DFT results

MoRuBa₃LiO₉ (space group P3̄m1, No. 164) / r2SCAN+U+rVV10 / modulus of rigidity (G): 46 GPa / E: 119 GPa
PuAm2O6 (space group P-3m1) / r2SCAN+U / V/N: 13 Å^3/atom
SrBaO₂ (space group R3̄m, No. 166), oxygen interstitial (Oᵢ) / r2SCAN with HSE06 band edges / zero-phonon line (ZPL) for hole capture at q = -2: 2.16 eV / structural relaxation energy after a defect of charge -2 captures a hole: 1.19 eV / average phonon energy for hole capture in charge state -2: 25 meV / lower bound on the HR factor for hole capture at charge -2: 47.9 / classical barrier for nonradiative hole capture in charge state -2: 0.20 eV / peak emission energy E_em for hole capture at charge -2 (if radiative): 0.97 eV
Cd₂GeAs₄ (space group Pnma, No. 62), indium replacing cadmium (In_Cd), site fraction 1/8 / DFT-PBEsol / calculated largest energy gap near the Fermi level: 0.263 eV / calculated energy separation between the highest filled and lowest empty states: 0.000 eV
Sr₂SbO₂Te₂ (space group C2/m, No. 12) / r2SCAN+rVV10 / reflectance dip wavelength: 480 nm / reflectivity at the dip wavelength: 22 %
Mg₂ScCa (space group P4/mmm, No. 123) / DFT (r2SCAN) / average partial charge on calcium by Bader partitioning: 1.20 e / average partial charge on scandium by Bader partitioning: 0.77 e / average partial charge on magnesium by Bader partitioning: -0.99 e
β-NaFeO2-type zinc germanium nitride, -1% uniaxial strain parallel to [001] / hybrid DFT (HSE06) / calculated energy gap: 3.3 eV [experimental value: unstrained ZnGeN2 (orthorhombic, Pna21): band gap 3.3 eV]
Sn₄Ga₂Ba₃ (space group C2/m, No. 12) / DFT (r2SCAN) / formation enthalpy: -0.7 eV/atom
ullmannite-type IrBiTe, calculated at 600 K / DFT (r2SCAN) / frequency at which the normalised accumulated lattice thermal conductivity for 100 nm crystallites reaches 50%: 59 1/cm / frequency at which the normalised accumulated lattice thermal conductivity for 100 nm crystallites reaches 90%: 116 1/cm
K2Sr(SeO4)2 (space group R-3m) / r2SCAN+rVV10 / magnetic moment per atom: 0.0 Bohr magnetons per atom
V₂Gd₂O₇ (space group C2, No. 5) / r2SCAN+U shifted to the HSE06 gap / long-wavelength refractive index: 2.17 / high-frequency dielectric constant: 4.71 / index of refraction n for 589 nm light: 2.48 / birefringence Δn at long wavelengths: 0.532 / birefringence at a wavelength of 589 nm: 1.114 / direct absorption edge (α = 1 μm⁻¹): 2.59 eV
C5FeO5 (space group C2/c) / HSE06+BSE / first bright exciton energy E_X: 2.330 eV
amorphous 78.8SnO₂-21.2In₂O₃ (mol%) / r2SCAN+rVV10 (remark: a learned potential made the glass; this method failed its lab check; its conductivities tend to be low) / diffuson thermal conductivity (Allen-Feldman) at 300 K: 0.803 W m-1 K-1 / thermal diffusivity (300 K): 0.326 mm²/s
Ag₃CaF₁₂ (space group R3̄c, No. 167) / DFT (r2SCAN) / electric field gradient V_zz at Ag: -15.0 ×10²¹ V/m² / (V_xx − V_yy)/V_zz at the Ag site: 0.22 / electric field gradient V_zz at Ca: 1.31 ×10²¹ V/m² / (V_xx − V_yy)/V_zz at the Ca site: 0.00 / Ca quadrupolar coupling magnitude: 1.30 MHz / frequency of the uppermost Ca NQR line: 0.278 MHz
CoPa6Cl15 (space group Im-3m) / r2SCAN+U+rVV10 / electric field gradient V_zz at Co: -1.94 ×10²¹ V/m² / (V_xx − V_yy)/V_zz at the Co site: 0.00 / Co quadrupolar coupling magnitude: 19.7 MHz / frequency of the uppermost Co NQR line: 4.21 MHz
Co₂Mo (space group Cmcm, No. 63), at 10 gigapascals / mBEEF / DOS near E_F (about ±0.2 eV): 0.933 states/eV per atom